IrZnGa4 in I4/mcm | DFT-r2SCAN | volume-specific absorption cross-section σ$_{abs}$/V of a small sphere in H₂O (400–700 nm): 15 μm²/μm³ | volume-specific absorption cross-section σ$_{abs}$/V of a small sphere in H₂O (700–1350 nm): 5.3 μm²/μm³